Task: estimate the r2SCAN meta-GGA result for LaYO2Te in I4mm.
Answer: unit cell volume (10 atoms) 208.0 Å³